DFT results

crystal  space group  case  functional  remark  result
CsNaTe  P4/nmm, No. 129  antimony on the tellurium site  r²SCAN+rVV10 with HSE06 band edges  -  zero-phonon line (ZPL) for hole capture at q = -1 1.46 eV; structural relaxation energy after a defect of charge -1 captures a hole 0.41 eV; average phonon energy ⟨ħω⟩ for hole trapping at a defect of charge -1 17 meV; lower limit of the Huang-Rhys parameter for hole capture at q = -1 24.6; classical NMP hole-capture barrier (initial charge state -1) 0.66 eV; photoluminescence peak energy for radiative recombination of a valence-band hole with the defect in charge state -1 1.05 eV
HfSnO₄  Cmmm, No. 65  missing hafnium atom  r²SCAN with HSE06 band edges  -  ZPL energy for electron capture by the -3 charge state 1.92 eV; lattice reorganization energy λ (e⁻ capture, initial q = -3) 1.05 eV; ⟨ħω⟩ (e⁻ capture, initial q = -3) 64 meV; Huang–Rhys factor S (lower bound, electron capture, q = -3) 16.4; classical CC-diagram barrier to nonradiative electron trapping by a defect of charge -3 0.18 eV; luminescence band maximum for radiative capture of an electron by the defect with charge -3 0.88 eV
BiScO₃  R3c, No. 161  missing oxygen atom  r²SCAN with HSE06 band edges  further charges may be stable  zero-phonon line (ZPL) for hole capture at q = 0 2.48 eV; structural relaxation energy after a defect of charge 0 captures a hole 0.83 eV; average phonon energy ⟨ħω⟩ for hole trapping at a defect of charge 0 41 meV; lower limit of the Huang-Rhys parameter for hole capture at q = 0 20.1; classical NMP hole-capture barrier (initial charge state 0) 0.83 eV; photoluminescence peak energy for radiative recombination of a valence-band hole with the defect in charge state 0 1.65 eV
ternary skutterudite Ge₃Ir₂S₃  R-3, No. 148  chlorine on the sulfur site, site (0.03, 0.19, 0.83), multiplicity 18, Wyckoff letter f  r²SCAN with HSE06 band edges  -  zero-phonon line (ZPL) for hole capture at q = -1 0.93 eV; structural relaxation energy after a defect of charge -1 captures a hole 0.43 eV; average phonon energy ⟨ħω⟩ for hole trapping at a defect of charge -1 20 meV; lower limit of the Huang-Rhys parameter for hole capture at q = -1 21.5; classical NMP hole-capture barrier (initial charge state -1) 0.14 eV; photoluminescence peak energy for radiative recombination of a valence-band hole with the defect in charge state -1 0.50 eV
Zn₃GaAlSe₆  R3, No. 146  missing aluminum atom  r²SCAN with HSE06 band edges  -  ZPL energy for electron capture by the -2 charge state 0.85 eV; lattice reorganization energy λ (e⁻ capture, initial q = -2) 0.35 eV; ⟨ħω⟩ (e⁻ capture, initial q = -2) 23 meV; Huang–Rhys factor S (lower bound, electron capture, q = -2) 15.2; classical CC-diagram barrier to nonradiative electron trapping by a defect of charge -2 0.18 eV; luminescence band maximum for radiative capture of an electron by the defect with charge -2 0.50 eV
α-Al2O3  R-3c  interstitial Cu  HSE06  -  ZPL energy for electron capture by the +2 charge state 5.34 eV; lattice reorganization energy λ (e⁻ capture, initial q = +2) 1.51 eV; ⟨ħω⟩ (e⁻ capture, initial q = +2) 88 meV; Huang–Rhys factor S (lower bound, electron capture, q = +2) 17.1; classical CC-diagram barrier to nonradiative electron trapping by a defect of charge +2 2.43 eV; luminescence band maximum for radiative capture of an electron by the defect with charge +2 3.83 eV
Ga₃AlN₄  Cm, No. 8  nitrogen-on-aluminum antisite  r²SCAN with HSE06 band edges  -  zero-phonon line (ZPL) for hole capture at q = 0 2.01 eV; structural relaxation energy after a defect of charge 0 captures a hole 0.53 eV; average phonon energy ⟨ħω⟩ for hole trapping at a defect of charge 0 63 meV; classical NMP hole-capture barrier (initial charge state 0) 1.03 eV; photoluminescence peak energy for radiative recombination of a valence-band hole with the defect in charge state 0 1.48 eV; emission FWHM at room temperature for hole capture in charge state 0 0.47 eV
ZnSe  -  tungsten on the zinc site  r²SCAN with HSE06 band edges  -  zero-phonon line (ZPL) for hole capture at q = +1 1.25 eV; structural relaxation energy after a defect of charge +1 captures a hole 0.43 eV; average phonon energy ⟨ħω⟩ for hole trapping at a defect of charge +1 22 meV; lower limit of the Huang-Rhys parameter for hole capture at q = +1 19.7; classical NMP hole-capture barrier (initial charge state +1) 0.40 eV; photoluminescence peak energy for radiative recombination of a valence-band hole with the defect in charge state +1 0.82 eV
Rb₂(OH)Br  P2₁/m, No. 11  bromine self-interstitial  r²SCAN+rVV10 with HSE06 band edges  -  ZPL energy for electron capture by the 0 charge state 3.21 eV; lattice reorganization energy λ (e⁻ capture, initial q = 0) 1.41 eV; ⟨ħω⟩ (e⁻ capture, initial q = 0) 26 meV; classical CC-diagram barrier to nonradiative electron trapping by a defect of charge 0 0.57 eV; luminescence band maximum for radiative capture of an electron by the defect with charge 0 1.80 eV; PL band width W(300 K) for electron capture by the 0 state 0.66 eV
Sc₆WO₁₂  R-3, No. 148  missing oxygen atom, site (0.02, 0.22, 0.39), multiplicity 18, Wyckoff letter f  r²SCAN with HSE06 band edges  further charges may be stable  zero-phonon line (ZPL) for hole capture at q = +1 3.74 eV; average phonon energy ⟨ħω⟩ for hole trapping at a defect of charge +1 79 meV; photoluminescence peak energy for radiative recombination of a valence-band hole with the defect in charge state +1 2.85 eV
h-BN  P63/mmc  B vacancy  r²SCAN+rVV10 with HSE06 band edges  -  ZPL energy for electron capture by the 0 charge state 3.94 eV; lattice reorganization energy λ (e⁻ capture, initial q = 0) 0.39 eV; ⟨ħω⟩ (e⁻ capture, initial q = 0) 128 meV; Huang–Rhys factor S (lower bound, electron capture, q = 0) 3.0; classical CC-diagram barrier to nonradiative electron trapping by a defect of charge 0 8.16 eV; luminescence band maximum for radiative capture of an electron by the defect with charge 0 3.55 eV
Ba₄Hf₃O₁₀  I4/mmm, No. 139  barium-on-hafnium antisite, Wyck. 4e, frac. coords [0, 0, 0.14]  r²SCAN with HSE06 band edges  further charges may be stable  ZPL energy for electron capture by the 0 charge state 3.22 eV; classical CC-diagram barrier to nonradiative electron trapping by a defect of charge 0 0.00 eV
Sb₂S₃  C2/m, No. 12  tellurium on the antimony site, Wyckoff 4i, at 0.01 0 0.29 in direct coordinates  r²SCAN+rVV10 with HSE06 band edges  -  zero-phonon line (ZPL) for hole capture at q = -3 1.12 eV; structural relaxation energy after a defect of charge -3 captures a hole 0.31 eV; average phonon energy ⟨ħω⟩ for hole trapping at a defect of charge -3 22 meV; lower limit of the Huang-Rhys parameter for hole capture at q = -3 14.2; classical NMP hole-capture barrier (initial charge state -3) 0.53 eV; photoluminescence peak energy for radiative recombination of a valence-band hole with the defect in charge state -3 0.81 eV
AcSF  P4/nmm, No. 129  zirconium on the actinium site  r²SCAN with HSE06 band edges  further charges may be stable  zero-phonon line (ZPL) for hole capture at q = 0 2.35 eV; structural relaxation energy after a defect of charge 0 captures a hole 0.62 eV; average phonon energy ⟨ħω⟩ for hole trapping at a defect of charge 0 30 meV; lower limit of the Huang-Rhys parameter for hole capture at q = 0 20.4; classical NMP hole-capture barrier (initial charge state 0) 1.21 eV; photoluminescence peak energy for radiative recombination of a valence-band hole with the defect in charge state 0 1.73 eV
Ag2MgSnS4  I-4  S vacancy  r²SCAN with HSE06 band edges  further charges may be stable  ZPL energy for electron capture by the +1 charge state 1.41 eV; lattice reorganization energy λ (e⁻ capture, initial q = +1) 0.57 eV; ⟨ħω⟩ (e⁻ capture, initial q = +1) 24 meV; Huang–Rhys factor S (lower bound, electron capture, q = +1) 23.9; classical CC-diagram barrier to nonradiative electron trapping by a defect of charge +1 0.30 eV; luminescence band maximum for radiative capture of an electron by the defect with charge +1 0.83 eV
InGeO3  P-31m  In vacancy  r²SCAN with HSE06 band edges  further charges may be stable  ZPL energy for electron capture by the 0 charge state 1.59 eV; lattice reorganization energy λ (e⁻ capture, initial q = 0) 1.03 eV; ⟨ħω⟩ (e⁻ capture, initial q = 0) 50 meV; Huang–Rhys factor S (lower bound, electron capture, q = 0) 20.5; classical CC-diagram barrier to nonradiative electron trapping by a defect of charge 0 0.08 eV
BaSr2O3  P-3m1  Ni on Sr's site  r²SCAN with HSE06 band edges  -  zero-phonon line (ZPL) for hole capture at q = -1 3.06 eV; structural relaxation energy after a defect of charge -1 captures a hole 1.70 eV; average phonon energy ⟨ħω⟩ for hole trapping at a defect of charge -1 22 meV; lower limit of the Huang-Rhys parameter for hole capture at q = -1 77.0; classical NMP hole-capture barrier (initial charge state -1) 0.27 eV; photoluminescence peak energy for radiative recombination of a valence-band hole with the defect in charge state -1 1.36 eV
AgScP₂Se₆  P-31c, No. 163  arsenic on the selenium site  r²SCAN+rVV10 with HSE06 band edges  further charges may be stable  ZPL energy for electron capture by the 0 charge state 1.53 eV; lattice reorganization energy λ (e⁻ capture, initial q = 0) 0.34 eV; ⟨ħω⟩ (e⁻ capture, initial q = 0) 26 meV; Huang–Rhys factor S (lower bound, electron capture, q = 0) 13.1; classical CC-diagram barrier to nonradiative electron trapping by a defect of charge 0 1.06 eV; luminescence band maximum for radiative capture of an electron by the defect with charge 0 1.19 eV
In6WO12  R-3  interstitial O  HSE06  -  ZPL energy for electron capture by the +1 charge state 2.35 eV; lattice reorganization energy λ (e⁻ capture, initial q = +1) 1.45 eV; luminescence band maximum for radiative capture of an electron by the defect with charge +1 0.90 eV; PL band width W(300 K) for electron capture by the +1 state 0.88 eV
RbSmO2  R-3m  C on O's site  r²SCAN with HSE06 band edges  further charges may be stable  ZPL energy for electron capture by the +1 charge state 2.82 eV; ⟨ħω⟩ (e⁻ capture, initial q = +1) 41 meV; luminescence band maximum for radiative capture of an electron by the defect with charge +1 1.94 eV
Hg2ZnS3  Cmc21  interstitial S  r²SCAN with HSE06 band edges  -  ZPL energy for electron capture by the +1 charge state 0.75 eV; lattice reorganization energy λ (e⁻ capture, initial q = +1) 0.40 eV; ⟨ħω⟩ (e⁻ capture, initial q = +1) 34 meV; classical CC-diagram barrier to nonradiative electron trapping by a defect of charge +1 0.08 eV
AgCu₂PS₄  Pmn2₁, No. 31  nitrogen on the sulfur site, on the 2a site, fractional coordinates 0, 0.13, 0.59  r²SCAN with HSE06 band edges  further charges may be stable  ZPL energy for electron capture by the 0 charge state 1.98 eV; lattice reorganization energy λ (e⁻ capture, initial q = 0) 0.16 eV; ⟨ħω⟩ (e⁻ capture, initial q = 0) 51 meV; classical CC-diagram barrier to nonradiative electron trapping by a defect of charge 0 5.37 eV; luminescence band maximum for radiative capture of an electron by the defect with charge 0 1.82 eV; PL band width W(300 K) for electron capture by the 0 state 0.24 eV
tetragonal ZrO₂  -  copper interstitial  r²SCAN with HSE06 band edges  further charges may be stable  ZPL energy for electron capture by the +2 charge state 3.47 eV; lattice reorganization energy λ (e⁻ capture, initial q = +2) 1.33 eV; ⟨ħω⟩ (e⁻ capture, initial q = +2) 51 meV; Huang–Rhys factor S (lower bound, electron capture, q = +2) 26.3; classical CC-diagram barrier to nonradiative electron trapping by a defect of charge +2 0.86 eV
LuY3O6  C2  Lu vacancy, site 2a at 0 0.5 0  r²SCAN with HSE06 band edges  -  ZPL energy for electron capture by the -2 charge state 3.66 eV; lattice reorganization energy λ (e⁻ capture, initial q = -2) 1.11 eV; ⟨ħω⟩ (e⁻ capture, initial q = -2) 47 meV; Huang–Rhys factor S (lower bound, electron capture, q = -2) 23.6; classical CC-diagram barrier to nonradiative electron trapping by a defect of charge -2 1.47 eV; luminescence band maximum for radiative capture of an electron by the defect with charge -2 2.55 eV